Computed values

r2SCAN run on In3Pt12Mn (P4/mmm, #123) finished: density of states within about 0.4 eV of the Fermi energy = 0.652 states/eV per atom, spin polarisation near the Fermi level = 9.54 %, maximum local spin moment = 3.995 Bohr magnetons
r2SCAN + spin-orbit coupling run on Ge2TeSe (R-3m, #166) (remark: The undoped crystal's own electrons and holes change the coefficient by 10 μV/K or more up to 10¹⁸ per cm³ at 600 K and up to 10¹⁹ at 900 K, and the second set's often at heavier doping and lower temperature too. Those values hang on the gap, and on giving electrons and holes the same relaxation time. r2SCAN usually makes a gap too narrow. HSE06 gives these bands a gap of 0.44 eV) finished: intrinsic S at T = 300 K (DOS scattering model) = 272 μV K⁻¹, intrinsic S at T = 600 K (DOS scattering model) = 162 μV K⁻¹, intrinsic S at T = 900 K (DOS scattering model) = 112 μV K⁻¹
r2SCAN run on CaMgSiO4 (Pnma) finished: rate of change of the band gap with pressure = 56.1 meV/GPa, calculated change in band gap per unit volumetric strain = -6.81 eV, calculated direct band gap deformation potential ∂Eg,dir/∂ln V = -6.81 eV, bulk modulus B = 121 GPa [experimental value: bulk modulus = 113 GPa (olivine, single crystal, 300 K, isothermal, K' fixed at 4, natural sample with minor Fe, high-pressure X-ray diffraction)]
PET-OMAD-S (machine-learned potential) run on Sr2GaTe4 (P21/m) finished: bulk modulus B0 = 28 GPa
HISS run on Ni2PtAl5 (I4/mmm, #139) finished: density of states within about 0.2 eV of the Fermi energy = 0.158 states/eV per atom, polycrystalline shear modulus in the Voigt-Reuss-Hill approximation = 65.32 GPa, isotropic Young's modulus in the Voigt–Reuss–Hill (VRH) scheme = 172.9 GPa, elastic tensor component C11 = 252.7 GPa, elastic tensor component C12 = 93.75 GPa, elastic tensor component C13 = 147.0 GPa
PET-MAD-S 1.6 (machine-learned potential) run on AgTiHfMg (P4mm, #99) finished: elastic tensor component C44 = 65.60 GPa, Poisson's ratio from the Hill-averaged bulk and shear moduli = 0.295, longitudinal sound speed in the polycrystalline material = 4.049 km s⁻¹, polycrystalline shear wave velocity = 2.183 km s⁻¹, Debye temperature (elastic) = 270.4 K
r2SCAN+rVV10 with HSE06 band edges run on δ-Ni2Si(001) contact on tetragonal LaCuOSe(100) (remark: this method failed a lab check: a barrier's change between two metals on one substrate) finished: electron injection barrier = 1.85 eV, hole injection barrier = 0.78 eV
r2SCAN+rVV10 with HSE06 band edges run on SrS3 (strontium trisulfide) (Aea2, #41), point defect As(S), 4a site (0, 0, 0.46), most favorable growth conditions for the defect (remark: further charges may be stable) finished: ΔEf(q = 0) with the Fermi energy at the VBM = 0.72 eV, ΔEf(q = -1) with the Fermi energy at the VBM = 1.63 eV
r2SCAN+rVV10 run on C4H12BKO12Sr (P1, #1) finished: calculated bandgap = 4.87 eV
r2SCAN run on BaSeF6 (R-3m) finished: zz component of the F electric-field-gradient tensor in its principal axis system = 13.0 ×10²¹ V/m², EFG asymmetry (F) = 0.27
r2SCAN run on Bi3TaLi12O16 (R3m, #160) finished: mean atomic volume = 10.0 Å³/atom
r2SCAN+U run on (10-2)-oriented Cr6La6O17 surface (C2, #5) finished: surface ionization potential = 4.34 eV